With r2SCAN meta-GGA, we obtain for La3PSe2 (C2/m) a unit cell volume (Z = 2) of 339.2 Å³ and a volume per atom of 28.26 Å³.

With GGA-PBEsol, we obtain for Al5N2Sb3 (Imm2) a unit cell volume of 386.6 Å³ and a number of formula units Z of 2.

Calculations on BaAuGa3 (I4mm) with HISS yield a unit cell volume of 225.3 Å³ and a number of formula units Z of 2.

Calculations on La6As2P3Te (C2/m) with optB88-vdW yield a unit cell volume of 710.3 Å³, a number of formula units Z of 2 and a volume per atom of 29.60 Å³.

With r2SCAN+rVV10, we obtain for CsCuS (P63/mmc) a unit cell volume (6 atoms) of 148.7 Å³.

With r2SCAN meta-GGA, we obtain for Ca2PdAl3 (R-3m) a unit cell volume (hexagonal axes, 18 atoms) of 361.5 Å³.

Calculations on TaNb2PO10 (Pm) with MACE-MPA-0 (machine-learned potential) yield a unit cell volume (Z = 1) of 191.9 Å³.

With r2SCAN+rVV10, we obtain for Cs2AuSbCl6 (Fm-3m) a unit cell volume (Z = 4) of 1193 Å³.

With r2SCAN+D4, we obtain for AlAsO4 (I-4) a unit cell volume (Z = 2) of 189.3 Å³.

Calculations on ZnCdO2 (P-4m2) with GGA-PBEsol yield a unit cell volume (4 atoms) of 55.58 Å³.

With HSE03, we obtain for MgY2S3 (P-3m1) a unit cell volume of 119.8 Å³ and a number of formula units Z of 1.

Calculations on Hf6V3W4P (P63/mmc) with GGA-PBE yield a unit cell volume of 518.3 Å³, a number of formula units Z of 2 and a volume per atom of 18.51 Å³.

Calculations on LuNiAu12 (Fm-3c) with GGA-PBE yield a unit cell volume of 2178 Å³ and a number of formula units Z of 8.

With r2SCAN meta-GGA, we obtain for CsAg2F5 (P-1) a unit cell volume (16 atoms) of 289.3 Å³.

Calculations on wurtzite AlAs (P63mc) with GFN1-xTB (tight binding) yield a unit cell volume of 86.74 Å³ and a number of atoms in the cell of 4.

With PET-OMAD-S (machine-learned potential), we obtain for Cs3RbBr4 (Pm-3m) a unit cell volume of 360.5 Å³ and a number of formula units Z of 1.

Calculations on PbGeO4 (P-421m) with r2SCAN meta-GGA yield a unit cell volume of 138.2 Å³ and a number of formula units Z of 2.

Calculations on orthorhombic perovskite CdSnO3 with SevenNet-l3i5+D3(BJ) (machine-learned potential) yield a unit cell volume of 249.1 Å³, a number of atoms in the cell of 20 and a volume per atom of 12.46 Å³.

Calculations on AgCuHgGeTe4 (P1) with PET-OMat-S (machine-learned potential) yield a unit cell volume (24 atoms) of 756.4 Å³.

Calculations on Sr2Y2AgAuSe2Te4 (Amm2) with r2SCAN+D3(BJ)-ATM yield a unit cell volume (24 atoms) of 681.6 Å³.

Calculations on Ta4Co5 (I4/mmm) with GGA-PBEsol yield a unit cell volume of 238.9 Å³ and a number of atoms in the cell of 18.

Calculations on RhZn2In (I-4m2) with SCAN yield a unit cell volume (8 atoms) of 120.9 Å³ and a volume per atom of 15.11 Å³.

With optB88-vdW, we obtain for cubic CaTiO3 (Pm-3m) a unit cell volume (5 atoms) of 57.96 Å³.

Calculations on Mg4N (Pm-3m) with GGA-PBEsol yield a unit cell volume of 84.23 Å³, a number of formula units Z of 1 and a volume per atom of 16.85 Å³.

Calculations on MgAu2SiSe4 (I-42m) with vdW-DF-cx yield a unit cell volume of 407.5 Å³ and a number of formula units Z of 2.

With MACE-MPA-0 (machine-learned potential), we obtain for Sb4GaAlAs6 (P3m1) a unit cell volume of 372.3 Å³, a number of atoms in the cell of 12 and a volume per atom of 31.02 Å³.

With GGA-PBEsol, we obtain for Cu8Si3Ge (I4mm) a unit cell volume of 308.2 Å³ and a number of atoms in the cell of 24.

Calculations on Sr4Sn2BiSbP4 (I4mm) with r2SCAN+SOC yield a unit cell volume of 702.0 Å³, a number of formula units Z of 2 and a volume per atom of 29.25 Å³.

Calculations on HfZr3O8 (I-42m) with r2SCAN meta-GGA yield a unit cell volume of 269.2 Å³ and a number of atoms in the cell of 24.

Calculations on Cd3Hg2S5 (Imm2) with GGA-PBEsol yield a unit cell volume (20 atoms) of 501.5 Å³.

Calculations on Cd3HgSe2STe (Cm) with PET-OMat-S+D3(BJ) (machine-learned potential) yield a unit cell volume of 469.7 Å³ and a number of atoms in the cell of 16.

With revTPSS, we obtain for Hf2MoPb (P4/mmm) a unit cell volume of 79.93 Å³ and a number of atoms in the cell of 4.